[DFT-r2SCAN] tetragonal Sr2MgAu4Zn3 intermetallic in #115: ε″ (interband, 0.5 eV) = 86, ε″ (interband, 0.75 eV) = 56, ε″ (interband, 1 eV) = 42, ε″ (interband, 1.25 eV) = 31, ε″ (interband, 1.5 eV) = 24, ε″ (interband, 2 eV) = 14
[DFT-HSE06] o-hafnium oxide in #29, Y_Hf-F_O complex: net spin moment at charge +1 = 1 Bohr magnetons, net spin moment at charge 0 = 0 Bohr magnetons, net spin moment at charge -2 = 0 Bohr magnetons
[DFT-r2SCAN] tetragonal barium neodymium indium oxide BaNd2In2O7 in #136 (remark: without LO-TO splitting): top zone-centre optical mode = 681 cm⁻¹
[DFT-r2SCAN] monoclinic lithium lanthanum tantalum oxide LiLa2TaO6 in #14, calculated at 300 K: cutoff frequency for 50% of the phonon heat transport = 48 cm⁻¹, cutoff frequency for 90% of the phonon heat transport = 239 cm⁻¹
[DFT-HSE06] rhombohedral bismuth triiodide, La_Bi center (remark: further charges may be stable): ε(0/2−) − E_v = 2.84 eV, E_c − ε(0/2−) = 0.24 eV
[DFT-r2SCAN] hexagonal scandium monoselenide in #194: r.m.s. velocity on the Fermi surface = 4.19 10⁵ m/s, a-axis plasma energy ħω_p = 3.12 eV, b-axis plasma energy ħω_p = 3.12 eV, intraband plasma frequency for c-axis polarisation = 4.47 eV
[DFT-r2SCAN] orthorhombic calcium lanthanum zinc silicide CaLaZnSi3 in #69: d_NN(Zn–Si) = 2.35 Å, d_NN(La–Si) = 3.20 Å, d_NN(Ca–Zn) = 3.22 Å
[r2SCAN with HSE06 band edges] V on ZnS(110) (remark: this method failed a lab check: a barrier's change between two contacts on one III–V crystal; this method failed a lab check: a barrier's change between two nitrides or other such compounds on Si or Ge): φ_Bn = 0.89 eV, φ_Bp = 2.47 eV